DFT (r2SCAN) gives NbP2S8 in P-4n2 (remark: signs depend on the cell's orientation) a clamped-ion electro-optic coefficient r51 of 0.34 pm/V and a clamped-ion electro-optic coefficient r13 of 0.24 pm/V.
DFT (r2SCAN) predicts that CsXeF7 in P213 (remark: signs depend on the cell's orientation) has a clamped-ion electro-optic coefficient r41 of -0.21 pm/V.
DFT (r2SCAN) gives orthorhombic AsRhS in No. 29 (remark: signs depend on the cell's orientation) a clamped-ion electro-optic coefficient r33 of 0.02 pm/V, a clamped-ion electro-optic coefficient r42 of 0.21 pm/V, a clamped-ion electro-optic coefficient r23 of 0.21 pm/V, a clamped-ion electro-optic coefficient r13 of -0.06 pm/V and a clamped-ion electro-optic coefficient r51 of -0.06 pm/V.
DFT (r2SCAN) gives HfZrO4 in I41md (remark: signs depend on the cell's orientation) a clamped-ion electro-optic coefficient r51 of -0.01 pm/V, a clamped-ion electro-optic coefficient r33 of -0.01 pm/V and a clamped-ion electro-optic coefficient r13 of -0.01 pm/V.
DFT (r2SCAN) predicts that rhombohedral AlBiO₃ (remark: signs depend on the cell's orientation) has a clamped-ion electro-optic coefficient r51 of 1.25 pm/V, a clamped-ion electro-optic coefficient r33 of 0.30 pm/V, a clamped-ion electro-optic coefficient r13 of 1.19 pm/V and a clamped-ion electro-optic coefficient r22 of 0.73 pm/V.
DFT (r2SCAN) predicts that monoclinic Cu₂MgSe₃SiTe in No. 8 (remark: signs depend on the cell's orientation) has a clamped-ion electro-optic coefficient r51 of -2.45 pm/V, a clamped-ion electro-optic coefficient r13 of -2.69 pm/V, a clamped-ion electro-optic coefficient r42 of 1.39 pm/V, a clamped-ion electro-optic coefficient r23 of 1.56 pm/V, a clamped-ion electro-optic coefficient r53 of -0.75 pm/V and a clamped-ion electro-optic coefficient r31 of -0.68 pm/V.
DFT (r2SCAN) gives Cu3VSe4 in P-43m (remark: signs depend on the cell's orientation) a clamped-ion electro-optic coefficient r41 of 0.42 pm/V.
DFT (r2SCAN) gives alpha-boric oxide in No. 152 (remark: signs depend on the cell's orientation) a clamped-ion electro-optic coefficient r11 of 0.83 pm/V and a clamped-ion electro-optic coefficient r41 of 0.00 pm/V.
DFT (r2SCAN) gives cubic Ca₄N₁₂P₆S in No. 217 (remark: signs depend on the cell's orientation) a clamped-ion electro-optic coefficient r41 of -0.40 pm/V.
DFT (r2SCAN) predicts that tetragonal AsB₂P in No. 115 (remark: signs depend on the cell's orientation) has a clamped-ion electro-optic coefficient r13 of 0.47 pm/V and a clamped-ion electro-optic coefficient r51 of 0.46 pm/V.
r2SCAN and r2SCAN+rVV10 gives YGaS3 in Ama2 (remark: signs depend on the cell's orientation) a clamped-ion electro-optic coefficient r33 of 1.53 pm/V, a clamped-ion electro-optic coefficient r23 of -0.39 pm/V, a clamped-ion electro-optic coefficient r13 of -1.46 pm/V, a clamped-ion electro-optic coefficient r51 of -1.47 pm/V and a clamped-ion electro-optic coefficient r42 of -0.30 pm/V.
r2SCAN and r2SCAN+rVV10 gives orthorhombic MoO₆TeZn in No. 18 (remark: signs depend on the cell's orientation) a clamped-ion electro-optic coefficient r52 of -1.34 pm/V, a clamped-ion electro-optic coefficient r41 of -1.29 pm/V and a clamped-ion electro-optic coefficient r63 of -1.03 pm/V.